Computed values

Cl3 Ir1 Sr3 [Pm-3m] was studied in r²SCAN, where its ΔH_f equals -1.84 eV/atom.

Hf1 Ni1 Ru1 Si2 [I-4m2] was studied in GGA-PBE, where its ΔH_f equals -0.71 eV/atom.

Within r²SCAN, Co1 Ga4 Mn1 Ni3 [P4/mmm] is found to have a ΔH_f of -0.28 eV/atom.

Within GGA-PBE, C3 Nb4 [R-3m] is found to have a ΔH_f of -0.56 eV/atom.